crystal, space group, theory, result
Ge3Te4, R-3m, r2SCAN, density ρ 6.16 g/cm^3; ΔE vs. competing phases 49 meV/atom; cohesive energy per atom 2.97 eV per atom; Fermi-level density of states 0.62 per eV per atom
Cu₃ZnO₄, #131, r2SCAN, density ρ 6.02 g/cm^3; ΔE vs. competing phases 38 meV/atom; cohesive energy per atom 4.01 eV per atom
Ni₃FeV₄Te₈, #6, r2SCAN+rVV10, density ρ 6.78 g/cm^3; ΔE vs. competing phases 65 meV/atom; cohesive energy per atom 4.09 eV per atom; Fermi-level density of states 0.24 per eV per atom
CrNbRuSe6, P-1, r2SCAN+rVV10, density ρ 6.23 g/cm^3; ΔE vs. competing phases 51 meV/atom; cohesive energy per atom 4.42 eV per atom; Fermi-level density of states 0.35 per eV per atom
HfPtGa, #216, r2SCAN, density ρ 12.50 g/cm^3; ΔE vs. competing phases 144 meV/atom; cohesive energy per atom 5.86 eV per atom; Fermi-level density of states 1.54 per eV per atom
Ba4FeTa10O30, Imm2, r2SCAN+U, density ρ 7.93 g/cm^3
Zn₃BeSe₄, #121, r2SCAN+rVV10, density ρ 5.15 g/cm^3; ΔE vs. competing phases 8 meV/atom; cohesive energy per atom 3.31 eV per atom
Y5Ga3, C2/m, r2SCAN, density ρ 5.17 g/cm^3